{"compound": "C5H9DyN2O8", "space_group": "C2221", "method": "r²SCAN+rVV10 and r²SCAN", "hole Fröhlich coupling constant": 10.3, "average longitudinal optical (LO) phonon energy [meV]": 45}
{"compound": "Ag6LaSi2", "space_group": "P4/mmm", "method": "r2SCAN meta-GGA", "bare plasma frequency ωpl [eV]": 4.80, "square root of the mean-square Fermi velocity [×10⁵ m/s]": 6.90, "ρλ [×10⁻¹⁶ Ω m²]": 15.5, "lowest Drude plasma frequency [eV]": 4.54, "ωp,max [eV]": 5.28, "ρλ along the most favorable axis [×10⁻¹⁶ Ω m²]": 13.2}
{"compound": "Fe2Zr2Ge2C", "space_group": "C2/m", "method": "r2SCAN meta-GGA", "elastic stiffness C44 [GPa]": 135, "elastic stiffness C55 [GPa]": 79.9, "elastic stiffness C66 [GPa]": 94.1, "elastic stiffness C15 [GPa]": 11.0, "elastic stiffness C25 [GPa]": 1.7, "elastic stiffness C35 [GPa]": -11.9}
{"compound": "C13H14O4", "space_group": "P-1", "method": "r²SCAN+rVV10", "energy above the hull (EAH) [meV per atom]": 315, "cohesive energy [eV/atom]": 4.82, "calculated density [g/cc]": 1.33}
{"compound": "Ru6FeTa5", "space_group": "Immm", "method": "r2SCAN meta-GGA", "bare plasma frequency ωpl [eV]": 2.49, "square root of the mean-square Fermi velocity [×10⁵ m/s]": 2.88, "ρλ [×10⁻¹⁶ Ω m²]": 26.4, "lowest Drude plasma frequency [eV]": 2.13, "ωp,max [eV]": 3.00, "ρλ along the most favorable axis [×10⁻¹⁶ Ω m²]": 20.0}
{"compound": "Ti2SrSb2O", "space_group": "P4/mmm", "method": "r2SCAN meta-GGA", "main component Vzz of the EFG tensor at Sr [×10²¹ V/m²]": 0.13, "(Vxx − Vyy)/Vzz at the Sr site": 0.76, "magnitude of the Sr quadrupole coupling constant [MHz]": 0.928, "highest NQR transition frequency for Sr [MHz]": 0.147, "main component Vzz of the EFG tensor at Ti [×10²¹ V/m²]": 6.85, "(Vxx − Vyy)/Vzz at the Ti site": 0.06}
{"compound": "Na3BiCr2S6", "space_group": "C2/m", "method": "r2SCAN meta-GGA", "cell volume per atom [Å³/atom]": 19.9}
{"compound": "Ga2LuLaBa2O8(100) surface", "space_group": "P21", "method": "r2SCAN meta-GGA", "surface energy γ [J m-2]": 0.98}
{"compound": "Bi2OS2", "space_group": "Cmc21", "method": "r2SCAN meta-GGA", "elastic stiffness C44 [GPa]": 22.5, "elastic stiffness C55 [GPa]": 27.7, "elastic stiffness C66 [GPa]": 33.2}
{"compound": "hexagonal Ru (10-10) contact to orthorhombic GeF2 (101)", "method": "r²SCAN+rVV10 with HSE06 band edges", "remark": "this method failed a lab check: a barrier's change between two metals on one substrate", "electron injection barrier [eV]": 2.44, "hole injection barrier [eV]": 2.70}
{"compound": "ZnCu2SiSeS3", "space_group": "Pc", "method": "DD-r²SCANH with spin-orbit coupling", "smallest vertical gap relative to the band gap Eg, both from DD-r2SCANH [eV]": 0.00}
{"compound": "Cu3La2Ge", "space_group": "Pmm2", "method": "PET-MAD-S 1.6 (machine-learned potential)", "incompressibility [GPa]": 76}
{"compound": "RhAuGe2", "space_group": "R-3m", "method": "r2SCAN meta-GGA", "(Vxx − Vyy)/Vzz at the Rh site": 0.00, "main component Vzz of the EFG tensor at Ge [×10²¹ V/m²]": -19.4, "(Vxx − Vyy)/Vzz at the Ge site": 0.00, "magnitude of the Ge quadrupole coupling constant [MHz]": 91.9, "highest NQR transition frequency for Ge [MHz]": 15.3}
{"compound": "Ag2Sb3Te3Se2", "space_group": "I4/mmm", "method": "r²SCAN+rVV10", "ε1 at 633 nm": -4.1, "imaginary dielectric function ε2(633 nm)": 15}
{"compound": "B3P2As", "space_group": "Pmm2", "method": "PET-OMat-S (machine-learned potential)", "remark": "without LO-TO splitting", "highest-frequency Γ mode without LO–TO splitting [cm-1]": 778}
{"compound": "orthorhombic perovskite lanthanum gallate", "system": "wavelength: 193, thickness: 2000, diameter: 50, bias: 3, gap: HSE06, bands: hse06", "method": "AMSET (on HSE06's bands)", "μn (photodiode) [cm² V⁻¹ s⁻¹]": 80.4, "hole drift mobility in the photodiode [cm² V⁻¹ s⁻¹]": 7.4}
{"compound": "P-4m2 CdZnTe2(001) [zincblende (100)] on P212121 As2O5(100)", "method": "r²SCAN+rVV10", "work of separation [J m-2]": 1.49, "shortest interfacial contact distance [angstrom]": 1.96, "interfacial dipole energy [eV]": -1.21}
{"compound": "beryllia (BeO)", "space_group": "P42/mnm", "method": "PET-MAD-S 1.6 (machine-learned potential)", "minimum optical phonon frequency ω_min at the Γ point (imaginary modes negative) [cm-1]": 178.0}
{"compound": "wurtzite mercuric telluride", "system": "temperature: 300", "method": "Boltzmann equation in r²SCAN+rVV10", "mean relative phonon linewidth at room temperature (BTE, r2SCAN) [%]": 14.07}
{"compound": "VCaO2", "space_group": "R-3m", "method": "r2SCAN meta-GGA", "Curie–Weiss temperature [K]": -808}
{"compound": "Al3Cu2PdHf3", "space_group": "P-62m", "method": "r2SCAN meta-GGA", "ρ × λ (worst axis) [×10⁻¹⁶ Ω m²]": 41.4}
{"compound": "SnAl2MgSr", "space_group": "Imm2", "method": "r2SCAN meta-GGA", "unscreened intraband plasma energy [eV]": 3.09, "unscreened plasma energy (minimum over polarisation directions) [eV]": 2.66, "ħω of the lowest plasmon [eV]": 12.28, "solar absorptance αs (opaque) [%]": 46, "daylight transmittance of a 10 nm film [%]": 16, "energy width ΔE of the hyperbolic window [eV]": 0.00}
{"compound": "Y4Mg5Zr", "space_group": "P4/mmm", "method": "r2SCAN meta-GGA", "magnetic polarization J [T]": 0.026, "spin polarisation P(EF) [%]": 3}
{"compound": "SiS2", "space_group": "P21/c", "system": "F on S's site, site 4e at 0.25 0.14 0.49", "method": "DD-RSH-CAM", "donor level (+/0) above Ev [eV]": 2.66, "donor level (+/0) below Ec [eV]": 2.29, "acceptor level (0/-) above Ev [eV]": 3.14, "acceptor level (0/-) below Ec [eV]": 1.81}